formula  space group  case  theory  remark  result  experimental value
Ba2ErCu3O6  P4/mmm  -  r2SCAN  4f levels left out  distance to the convex hull 0.0 meV per atom; density 6.93 g/cm3; μ_net without 4f moments 0.00 μB per formula unit  -
CaMn4O6  P21  -  r²SCAN+U and HSE06  -  band center of the strongest IR absorption 485 cm-1; I_IR of the strongest band 1619 km/mol; combined IR intensity of all vibrational modes 8353 km/mol; maximum polar-mode LO frequency ω_LO 715 cm-1  -
MoGe  Pm3̄m  -  HSE06  without LO-TO splitting  ω_max(Γ) 197 cm-1  -
Cu₆Y₂Ba₄O₁₃  Fmmm  -  r²SCAN+U  -  largest sphere-integrated spin magnetic moment 0.59 Bohr magnetons; E(best non-AM order) − E(best AM order) -3.7 meV per magnetic atom  -
Zn3Al on amorphous Al2O3  -  -  r²SCAN with HSE06 band edges  a learned potential made the glass; doubtful  hole barrier height 4.636 eV  -
PbS  Cmcm  -  r²SCAN+rVV10  -  ΔH_f -0.65 eV per atom  PbS (Fm-3m): formation enthalpy -100.4 kJ/mol (298 K)
Ga₂ZnAu₂  P6₃/mmc  Ag on the Au site (AgAu), site fraction 1/12  HSE06  -  DOS within ~0.4 eV of E_F 0.320 states/eV per atom  -
ZnRu₂Sc₈  Imm2  -  r2SCAN  -  incompressibility 82 GPa  -
ordered Rb₀.₇₅K₀.₂₅Br  Cmmm  -  r²SCAN+rVV10  -  n(Rb 4p) per atom summed over filled states 6.0; barycentre of the filled part of the Rb 4p band referenced to the valence band edge E_v -8.68 eV; n(K 3p) per atom summed over filled states 6.0; barycentre of the filled part of the K 3p band referenced to the valence band edge E_v -11.50 eV; n(Br 4p) per atom summed over filled states 5.8; barycentre of the filled part of the Br 4p band referenced to the valence band edge E_v -0.41 eV  -
Y₂BrCl₂  C2/m  -  r²SCAN+rVV10  -  atomic volume 26.6 Å³/atom  -
PbCdF6  R-3  -  r2SCAN  -  C15 -4.2 GPa  -
ordered GaP₀.₂As₀.₂Sb₀.₆  Imm2  -  HSE06  -  computed direct gap E_g,dir 0.905 eV  -
BaAs₂F₁₂  P1  -  r²SCAN and r²SCAN+rVV10  signs depend on the cell's orientation  linear electro-optic coefficient r33 0.03 pm/V; linear electro-optic coefficient r11 0.03 pm/V; linear electro-optic coefficient r53 -0.03 pm/V; linear electro-optic coefficient r62 -0.03 pm/V; linear electro-optic coefficient r51 -0.01 pm/V; linear electro-optic coefficient r42 -0.01 pm/V  -
Bi₄SnIn₃  C2/m  -  r²SCAN+rVV10  -  product of resistivity and electron mean free path along the least favourable axis 20.2 ×10⁻¹⁶ Ω m²  -
ordered Mg₀.₅Zn₀.₅Rh₂Al  P4/mmm  -  r2SCAN  -  interband contribution to ε_2 at 0.5 eV 26; interband contribution to ε_2 at 0.75 eV 18; interband contribution to ε_2 at 1 eV 17; interband contribution to ε_2 at 1.25 eV 15; interband contribution to ε_2 at 1.5 eV 15; interband contribution to ε_2 at 2 eV 15  -
ZnPt₅Sc₂  Pbam  -  r2SCAN  -  intraband plasma frequency 2.19 eV; RMS Fermi velocity 5.81 ×10⁵ m/s; figure of merit ρ_0λ 62.0 ×10⁻¹⁶ Ω m²; lowest Drude plasma frequency 2.03 eV; largest intraband plasma frequency 2.31 eV; resistivity scaling figure of merit ρλ for the best axis 56.4 ×10⁻¹⁶ Ω m²  -